Calculated properties

| Crystal | Space group | Method | Unit cell volume [Å³] | Number of atoms in the cell |
|---|---|---|---|---|
| Hf6C2N5 | P-3m1 | r²SCAN | 154.0 | 13 |